Cs2La2Ti3O10 (Fmm2)
functional: r2SCAN
3d orbital population per Ti atom (occupied states): 2.0
mean energy of the filled titanium 3d states measured from the valence band edge: -2.93 eV
2p orbital population per O atom (occupied states): 4.9
mean energy of the filled oxygen 2p states measured from the valence band edge: -2.03 eV

CaGa6Se10 (C2)
functional: r2SCAN+rVV10
4s orbital population per Ga atom (occupied states): 1.0
mean energy of the filled gallium 4s states measured from the valence band edge: -7.05 eV
4p orbital population per Ga atom (occupied states): 1.7
4p orbital population per Se atom (occupied states): 4.5
mean energy of the filled selenium 4p states measured from the valence band edge: -2.40 eV

In7GaO12 (C2/c)
functional: r2SCAN
5s orbital population per In atom (occupied states): 0.5
mean energy of the filled indium 5s states measured from the valence band edge: -4.56 eV
5p orbital population per In atom (occupied states): 0.7
mean energy of the filled indium 5p states measured from the valence band edge: -2.77 eV
4s orbital population per Ga atom (occupied states): 0.5
mean energy of the filled gallium 4s states measured from the valence band edge: -5.27 eV

BaAg2ScSe4 (I222)
functional: r2SCAN+rVV10
4d orbital population per Ag atom (occupied states): 9.7
centre of gravity of the occupied Ag 4d states with respect to the Fermi energy: -3.90 eV
5p orbital population per Ba atom (occupied states): 6.0
centre of gravity of the occupied Ba 5p states with respect to the Fermi energy: -12.34 eV
3d orbital population per Sc atom (occupied states): 1.6
4p orbital population per Se atom (occupied states): 4.9

RuPtGaAl (F-43m)
functional: r2SCAN
4d orbital population per Ru atom (occupied states): 7.7
centre of gravity of the occupied Ru 4d states with respect to the Fermi energy: -2.94 eV
5d orbital population per Pt atom (occupied states): 9.0
centre of gravity of the occupied Pt 5d states with respect to the Fermi energy: -5.08 eV
4s orbital population per Ga atom (occupied states): 0.9
centre of gravity of the occupied Ga 4s states with respect to the Fermi energy: -8.94 eV

La2CoSnO6 (P21/c)
functional: r2SCAN+U
5s orbital population per Sn atom (occupied states): 0.6
mean energy of the filled tin 5s states measured from the valence band edge: -6.96 eV
5p orbital population per Sn atom (occupied states): 0.8
mean energy of the filled tin 5p states measured from the valence band edge: -4.32 eV
2p orbital population per O atom (occupied states): 5.0
mean energy of the filled oxygen 2p states measured from the valence band edge: -2.57 eV

Ti2Ta2VB6 (Cmmm)
functional: r2SCAN
2p orbital population per B atom (occupied states): 2.6
centre of gravity of the occupied B 2p states with respect to the Fermi energy: -4.62 eV